First-principles data

1. ordered Mg₀.₇₅Hg₀.₂₅S (No. 215), Al on the Mg site: DD-RSH-CAM (+1/0) level relative to the valence band maximum 3.76 eV, donor ionization energy (+1/0) 0.04 eV
2. alpha-NaFeO2-type SrHfN₂ (No. 166), interstitial Hf: r2SCAN with HSE06 band edges (remark: further charges may be stable) (+4/+3) level relative to the valence band maximum 1.17 eV, (+4/+3) level's depth below the conduction band minimum 0.02 eV, (+3/+2) level relative to the valence band maximum 1.18 eV, (+3/+2) level's depth below the conduction band minimum 0.01 eV, (+2/+1) level relative to the valence band maximum 1.19 eV, (+2/+1) level's depth below the conduction band minimum 0.00 eV